| Crystal | Symmetry | Case | Method | Remark | Result |
|---|---|---|---|---|---|
| AlInP2(112) [zincblende (110)]/AlGaAs2(112) [zincblende (110)], coincidence cell 2 | - | - | r2SCAN+rVV10 with HSE06 band edges | not checked against measurements | valence-band edge of AlInP2 above that of AlGaAs2 -0.44 eV; conduction-band edge of AlInP2 above that of AlGaAs2 0.00 eV |
| MgCdTe2 | R3m | Li on Mg's site | DD-RSH-CAM | further charges may be stable | (1−/1+) transition level above the valence band 0.19 eV; (1−/1+) transition level below the conduction band 2.58 eV |
| alpha-quartz silicon dioxide | - | (Zr_Si + Al_Si) complex | HSE | the host may rearrange around Al_Si–Zr_Si(+1) | (0/1+) donor level above the valence band 0.17 eV; (0/1+) donor level below the conduction band 7.61 eV |
| TiW3S6Te2 | P3m1, No. 156 | - | BEEF-vdW | - | formation energy per atom -0.7 eV/atom |